Zr2Pt2GeSn (space group R3m), in the unit cell of Ti2Pt2GeSn | GGA-PBEsol | softest optical mode frequency at q = 0 (negative if unstable) 88.52 cm⁻¹ | mean electronic dielectric constant ε∞ 16.20 | orientationally averaged refractive index in the long-wavelength limit 4.024
WCo3Al2 (space group P4/mmm) | GGA-PBEsol | softest optical mode frequency at q = 0 (negative if unstable) 125.8 cm⁻¹
PtAg3 (space group Pm-3m), ε_[111] = +1%, uniaxial | GGA-PBEsol | softest optical mode frequency at q = 0 (negative if unstable) 115.6 cm⁻¹
Mg3Y3Zn2Al (space group P-62m) | HSEsol | softest optical mode frequency at q = 0 (negative if unstable) 99.36 cm⁻¹
Mg2Sc2Ni (space group I4/mmm), biaxially strained by +2% in the (001) plane, cell otherwise fixed | GGA-PBEsol | softest optical mode frequency at q = 0 (negative if unstable) 109.7 cm⁻¹
SbRh3 (space group Pm-3m), -2.4% biaxial strain in the (001) plane | DFT-LDA | softest optical mode frequency at q = 0 (negative if unstable) 117.9 cm⁻¹
TiMn2Ga (space group Fm-3m), biaxial ε∥ = -1.2%, (001) plane | GGA-PBEsol | softest optical mode frequency at q = 0 (negative if unstable) 213.4 cm⁻¹
GaAl2P2Sb (space group I-4m2) | GGA-PBEsol | softest optical mode frequency at q = 0 (negative if unstable) 71.25 cm⁻¹
KNa2As (space group Fm-3m) | GGA-PBEsol | softest optical mode frequency at q = 0 (negative if unstable) 98.08 cm⁻¹ | κl,avg (300 K) 0.827 W m-1 K-1 | directionally averaged lattice thermal conductivity at 300 K without isotope scattering 0.827 W m-1 K-1
Ge2Sn3 (space group R3m), biaxially strained by +4.5% in the (0001) plane, cell otherwise fixed | r2SCAN meta-GGA | softest optical mode frequency at q = 0 (negative if unstable) 31.29 cm⁻¹
3R-copper aluminum dioxide, biaxial ε∥ = +1.5%, (10-10) plane | GGA-PBEsol | softest optical mode frequency at q = 0 (negative if unstable) 155.5 cm⁻¹ | κl,avg (300 K) 52.60 W m-1 K-1 | in-plane (⊥ c) lattice thermal conductivity at 300 K 46.63 W m-1 K-1 | c-axis component of the lattice thermal conductivity tensor at 300 K 64.55 W m-1 K-1 | directionally averaged lattice thermal conductivity at 300 K without isotope scattering 53.32 W m-1 K-1 [experiment: unstrained CuAlO2 (delafossite, R-3m): thermal conductivity = 3.5 W/(m K) (298 K), thermal conductivity = 3.5 W/(m K) (298 K, bulk material)]
MgZn2Se2Te (space group Imm2) | r2SCAN meta-GGA | softest optical mode frequency at q = 0 (negative if unstable) 57.98 cm⁻¹
ScGaAlN3 (space group P3m1), ε_[1-100] = -1%, uniaxial | r2SCAN meta-GGA | softest optical mode frequency at q = 0 (negative if unstable) 136.2 cm⁻¹ | κl,avg (300 K) 11.45 W m-1 K-1 | in-plane (⊥ c) lattice thermal conductivity at 300 K 12.59 W m-1 K-1 | c-axis component of the lattice thermal conductivity tensor at 300 K 9.184 W m-1 K-1 | directionally averaged lattice thermal conductivity at 300 K without isotope scattering 11.49 W m-1 K-1
ZrFe2Sb (space group P63/mmc) | PET-OMat-S (machine-learned potential) (remark: not the ground state) | softest optical mode frequency at q = 0 (negative if unstable) 88.31 cm⁻¹
MgZnPb2As4 (space group I-4) | GGA-PBEsol | softest optical mode frequency at q = 0 (negative if unstable) 43.01 cm⁻¹
Sn3Si2Ge (space group Imm2) | DFT-LDA | softest optical mode frequency at q = 0 (negative if unstable) 63.93 cm⁻¹
Ba3Sb2O8 (space group R-3m), in the unit cell of Ba3As2O8 | r2SCAN+D3(BJ) | softest optical mode frequency at q = 0 (negative if unstable) -44.75 cm⁻¹ | mean electronic dielectric constant ε∞ 3.691 | orientationally averaged refractive index in the long-wavelength limit 1.921 | double refraction (ne − no) 0.057
RbLiGeF6 (space group P312), shear strain of +1.2% between the [0001] and [1-100] directions | r2SCAN meta-GGA | softest optical mode frequency at q = 0 (negative if unstable) 64.09 cm⁻¹ | mean electronic dielectric constant ε∞ 1.866 | orientationally averaged refractive index in the long-wavelength limit 1.366
Ni2Sn (space group Fd-3m) | SevenNet-l3i5 (machine-learned potential) | softest optical mode frequency at q = 0 (negative if unstable) -63.43 cm⁻¹
Ta2Ni (space group P4/nmm) | EAM (force field) | softest optical mode frequency at q = 0 (negative if unstable) 66.18 cm⁻¹
FeCo2Sb (space group I4/mmm), biaxially strained by -1.5% in the (001) plane, cell otherwise fixed | GGA-PBEsol | softest optical mode frequency at q = 0 (negative if unstable) 154.2 cm⁻¹
CV2 (space group P-3m1), ε_[0001] = +2%, uniaxial | PET-OMat-S (machine-learned potential) | softest optical mode frequency at q = 0 (negative if unstable) 223.4 cm⁻¹
Hg4Zn3Se2Te5 (space group R3m), biaxially strained by +2.4% in the (11-20) plane, cell otherwise fixed | r2SCAN meta-GGA | softest optical mode frequency at q = 0 (negative if unstable) 15.85 cm⁻¹
2H-niobium(IV) sulfide, biaxial ε∥ = -2.4%, (0001) plane | rVV10 | softest optical mode frequency at q = 0 (negative if unstable) 31.70 cm⁻¹
KTaO3 (space group Pm-3m), -1% uniaxial strain along [111] | GGA-PBEsol | softest optical mode frequency at q = 0 (negative if unstable) 66.60 cm⁻¹
In2Ga2Al3Sb7 (space group R3m) | GGA-PBEsol | softest optical mode frequency at q = 0 (negative if unstable) 23.79 cm⁻¹ | κl,avg (300 K) 10.44 W m-1 K-1 | in-plane (⊥ c) lattice thermal conductivity at 300 K 12.14 W m-1 K-1 | c-axis component of the lattice thermal conductivity tensor at 300 K 7.031 W m-1 K-1 | directionally averaged lattice thermal conductivity at 300 K without isotope scattering 10.56 W m-1 K-1
PbSb2O6-type calcium metaantimonate, biaxial ε∥ = -1.5%, (0001) plane | GGA-PBEsol | softest optical mode frequency at q = 0 (negative if unstable) 132.4 cm⁻¹ | κl,avg (300 K) 10.75 W m-1 K-1 | in-plane (⊥ c) lattice thermal conductivity at 300 K 13.38 W m-1 K-1 | c-axis component of the lattice thermal conductivity tensor at 300 K 5.511 W m-1 K-1 | directionally averaged lattice thermal conductivity at 300 K without isotope scattering 10.86 W m-1 K-1
Heusler Co2FeSn | SevenNet-0 (machine-learned potential) | softest optical mode frequency at q = 0 (negative if unstable) 120.6 cm⁻¹
LiVTe2 (space group P63/mmc), +1% biaxial strain in the (0001) plane | DFT-LDA | softest optical mode frequency at q = 0 (negative if unstable) 38.93 cm⁻¹
Cd3SnSe4 (space group I-42m) | HSE06 hybrid DFT | softest optical mode frequency at q = 0 (negative if unstable) 38.20 cm⁻¹
CdZn4SeTe4 (space group R3m) | HISS | softest optical mode frequency at q = 0 (negative if unstable) 28.80 cm⁻¹
AlTe (aluminium monotelluride) (space group R-3m) | PET-OMAD-S+D3(BJ) (machine-learned potential) | softest optical mode frequency at q = 0 (negative if unstable) 34.25 cm⁻¹ | κl,avg (300 K) 5.121 W m-1 K-1 | in-plane (⊥ c) lattice thermal conductivity at 300 K 6.807 W m-1 K-1 | c-axis component of the lattice thermal conductivity tensor at 300 K 1.748 W m-1 K-1 | directionally averaged lattice thermal conductivity at 300 K without isotope scattering 5.271 W m-1 K-1